First-principles data

- Yb₂InGe₂ [P4/mbm, No. 127]: r²SCAN DOS at E_F 0.88 per eV per atom
- AgCuOS [P21/m]: r²SCAN DOS at E_F 0.54 per eV per atom
- Nb₁₀Ge₆N [P3̄1m, No. 162]: r²SCAN DOS at E_F 0.59 per eV per atom
- Mg₄Zn₃In [P4/mmm, No. 123]: r²SCAN DOS at E_F 0.35 per eV per atom
- Y₇Ir₂S₂ [Imm2, No. 44]: r²SCAN DOS at E_F 0.53 per eV per atom
- Nb₂Au [Fmmm, No. 69]: r²SCAN DOS at E_F 0.65 per eV per atom
- Ca3PdCu8 [R3m]: r²SCAN DOS at E_F 0.40 per eV per atom
- Mg₄Sc₃Si₈O₂₄ [P2, No. 3]: r²SCAN DOS at E_F 0.19 per eV per atom
- Ba₂AgZn₂ [C2/m, No. 12]: r²SCAN DOS at E_F 0.80 per eV per atom
- MgRh₂Zn [Fm3̄m, No. 225]: r²SCAN DOS at E_F 0.48 per eV per atom
- Y₆ZnGa₂ [Immm, No. 71]: r²SCAN DOS at E_F 0.56 per eV per atom
- Sc₆CoPt₅ [Cmmm, No. 65]: r²SCAN DOS at E_F 0.43 per eV per atom
- Mg2RuIrP2 [Ibam]: r²SCAN DOS at E_F 0.34 per eV per atom
- La₂FeN₂ [I4/mmm, No. 139]: r²SCAN DOS at E_F 0.22 per eV per atom
- Mg5PdSn [P4/mmm]: r²SCAN DOS at E_F 0.30 per eV per atom
- Bi₂MnRuO₈ [Cmmm, No. 65]: r²SCAN+U DOS at E_F 0.16 per eV per atom
- Ti₃NSe [Cmcm, No. 63]: r²SCAN DOS at E_F 0.71 per eV per atom
- Ti₈In₄BN₃ [P3̄m1, No. 164]: r²SCAN DOS at E_F 0.58 per eV per atom
- Sr₂Ag₄BiSb₃ [P4̄m2, No. 115]: r²SCAN+rVV10 DOS at E_F 0.25 per eV per atom
- Sc₅Zn₂Bi [I4/mcm, No. 140]: r²SCAN DOS at E_F 0.71 per eV per atom
- Ir₅Ga₂Si [Pbam, No. 55]: r²SCAN DOS at E_F 0.29 per eV per atom
- SrLaGe2 [Pmc21]: r²SCAN DOS at E_F 0.50 per eV per atom
- V₂Ni₉Ag [P4/mmm, No. 123]: r²SCAN DOS at E_F 0.37 per eV per atom
- ZrTiRu [Imma, No. 74]: r²SCAN DOS at E_F 1.01 per eV per atom